the Ru-Pt-Zn compound RuPt$_2$Zn (P4/mmm) was studied in LDA, where its conventional cell volume (Z = 1) equals 55.37 Å³.